Simulation summary

[r2SCAN] Li8Se3O (space group Pm-3m) (remark: doubtful: it includes the strain energy of another functional's geometry): energy of mixing ΔE_mix (reference states: Li2O and Li2Se, both in space group Fm-3m) = 120.6 meV atom⁻¹